F$_{6}$In$_{3}$Mn [P4/mnc]; r2SCAN meta-GGA (remark: another spin order may be lower); magnetic moment per formula unit: 4.0 μB
CrGe$_{8}$Na$_{2}$Te$_{11}$ [P1]; r2SCAN meta-GGA; net moment per formula unit: 2.27 μB